Compound	Symmetry	Theory	Result
Y<sub>2</sub>MgPdO<sub>5</sub> (yttrium magnesium palladium oxide)	P2<sub>1</sub>	r2SCAN meta-GGA	unit-cell volume (18 atoms) 240.1 Å³; volume per atom 13.34 Å³
V<sub>4</sub>Cu<sub>2</sub>CN	P-3m1	r2SCAN+SOC	unit-cell volume 89.63 Å³; number of atoms in the cell 8
NiSnSb (nickel tin antimonide)	Pmn2<sub>1</sub>	DFT-LDA	unit-cell volume (6 atoms) 119.7 Å³; volume per atom 19.94 Å³
Mg<sub>3</sub>Zn<sub>2</sub>O<sub>5</sub> (magnesium zinc oxide)	C2/m	SevenNet-0 (machine-learned potential)	unit-cell volume 197.0 Å³; number of formula units Z 2
Sc<sub>6</sub>Al<sub>2</sub>N (scandium aluminum nitride)	Fm-3m	N12	unit-cell volume (36 atoms) 682.4 Å³
PdCo2	C2/c	EAM (force field)	unit-cell volume (Z = 4) 151.0 Å³; volume per atom 12.58 Å³
B11 TiCu	-	r2SCAN meta-GGA	unit-cell volume (4 atoms) 56.65 Å³
SrCuInS<sub>3</sub> (strontium copper indium sulfide)	Cmcm	r2SCAN meta-GGA	unit-cell volume (Z = 4) 500.5 Å³
ordered Mg<sub>0.5</sub>Zn<sub>0.5</sub>Se<sub>0.125</sub>Te<sub>0.875</sub>	Pmm2	PET-OMat-S (machine-learned potential)	unit-cell volume (16 atoms) 498.4 Å³
Ti4NiAu	P4/mmm	r2SCAN meta-GGA	unit-cell volume (6 atoms) 94.28 Å³
rhombohedral Al4C3	R-3m	r2SCAN meta-GGA	unit-cell volume (hexagonal axes, Z = 3) 240.7 Å³
Mg<sub>3</sub>HfZr<sub>2</sub>Ir<sub>3</sub>Al<sub>3</sub>	Imm2	DFT (PBEsol)	unit-cell volume 390.5 Å³; number of atoms in the cell 24; volume per atom 16.27 Å³
Ca2SiO4	C2/c	r2SCAN meta-GGA	unit-cell volume (28 atoms) 377.6 Å³
NdCuS2	P21/c	r2SCAN meta-GGA	unit-cell volume (Z = 4) 318.9 Å³
PtNiSTe	R3m	rev-vdW-DF2	unit-cell volume (hexagonal axes) 235.7 Å³; number of atoms in the cell 12
Ti-Fe-Pd compound TiFePd	Imma	PET-OMat-S (machine-learned potential)	unit-cell volume 177.9 Å³; number of formula units Z 4; volume per atom 14.83 Å³
AuAg2	Immm	r2SCAN meta-GGA	unit-cell volume 104.0 Å³; number of atoms in the cell 6
Sm<sub>4</sub>N<sub>2</sub>S<sub>3</sub>	C2/m	DFT (PBE)	unit-cell volume 414.4 Å³; number of atoms in the cell 18; volume per atom 23.02 Å³
ZrSnS<sub>2</sub>Se<sub>2</sub>	P2/m	DFT-LDA	unit-cell volume (Z = 1) 137.9 Å³
La<sub>2</sub>CoO<sub>4</sub> (lanthanum cobalt oxide)	I4/mmm	DFT (PBEsol)	unit-cell volume (Z = 2) 179.7 Å³
La-Pd compound LaPd	Cmcm	r2SCAN+SOC	unit-cell volume (8 atoms) 205.0 Å³
Ta-Mo-Cr compound TaMo<sub>6</sub>Cr	Cmmm	HSE06 hybrid DFT	unit-cell volume (16 atoms) 243.6 Å³
CdHgSe<sub>2</sub> (cadmium mercury selenide)	Cm	Stillinger-Weber (force field)	unit-cell volume 669.9 Å³; number of formula units Z 6
Y-Ga compound Y<sub>5</sub>Ga<sub>3</sub>	P6<sub>3</sub>/mcm	DFT (PBEsol)	unit-cell volume (16 atoms) 404.3 Å³